With r2SCAN meta-GGA, we obtain for Cu₂HfSc₃ [P4mm, tetragonal] a total spin magnetic moment with spin-orbit coupling of 1.60 μB per formula unit.